Simulation summary

zinc-blende CdTe (F-43m), Ag on Cd's site next to interstitial H; r²SCAN; E$_{bind}$ for (Ag$_\text{Cd}$–H$_\text{i}$)$^{0}$ from Ag$_\text{Cd}^{-1}$ + H$_\text{i}^{+1}$ (positive = bound): 0.71 eV
alpha-quartz SiO2 (P3221), As on Si's site next to Ge on Si's site; HSE06; E$_{bind}$ for (As$_\text{Si}$–Ge$_\text{Si}$)$^{+1}$ from As$_\text{Si}^{+1}$ + Ge$_\text{Si}^{0}$ (positive = bound): 0.08 eV
hexagonal La2O3 (P-3m1), Hf on La's site next to a vacancy of La; HSE06; E$_{bind}$ for (Hf$_\text{La}$–V$_\text{La}$)$^{-2}$ from Hf$_\text{La}^{+1}$ + V$_\text{La}^{-3}$ (positive = bound): 0.63 eV
zircon-type HfSiO$_4$, (Ti$_\text{Hf}$–F$_\text{O}$) defect complex; HSE06 (remark: some electrons of F_O–Ti_Hf(-4) may be the host's own; the host may rearrange around F_O(-1)); E$_{bind}$ for (F$_\text{O}$–Ti$_\text{Hf}$)$^{-4}$ from F$_\text{O}^{-1}$ + Ti$_\text{Hf}^{-2}$ + e⁻ (positive = bound): -0.83 eV
rhombohedral AlLaO$_3$ (R-3c), (V$_\text{O}$–V$_\text{Al}$) defect complex; HSE06 (remark: the host may rearrange around v_Al–v_O(+1); the host may rearrange around v_Al(-1); a level of v_Al–v_O may be missing); E$_{bind}$ for (V$_\text{Al}$–V$_\text{O}$)$^{+1}$ from V$_\text{Al}^{-1}$ + V$_\text{O}^{+2}$ (positive = bound): 1.86 eV
c-Si, (C$_\text{i}$–S$_\text{Si}$) defect complex; r²SCAN (remark: S_Si–C_i(0) can rearrange into a lower defect; S_Si–C_i(0) has rearranged away from the named sites; S_Si–C_i can rearrange into a lower defect); E$_{bind}$ for (S$_\text{Si}$–C$_\text{i}$)$^{0}$ from S$_\text{Si}^{0}$ + C$_\text{i}^{0}$ (positive = bound): 2.46 eV
bixbyite In$_2$O$_3$ (Ia-3), (H$_\text{i}$–V$_\text{In}$) defect complex; r²SCAN (remark: the host may rearrange around v_In–H_i(+2); the host may rearrange around v_In(+1)); E$_{bind}$ for (V$_\text{In}$–H$_\text{i}$)$^{+2}$ from V$_\text{In}^{+1}$ + H$_\text{i}^{+1}$ (positive = bound): 0.99 eV
monoclinic HfO2 (P21/c), In on Hf's site next to Si on Hf's site; HSE06 (remark: some electrons of In_Hf–Si_Hf(-3) may be the host's own; some electrons of Si_Hf(-2) may be the host's own); E$_{bind}$ for (In$_\text{Hf}$–Si$_\text{Hf}$)$^{-3}$ from In$_\text{Hf}^{-1}$ + Si$_\text{Hf}^{-2}$ (positive = bound): -0.15 eV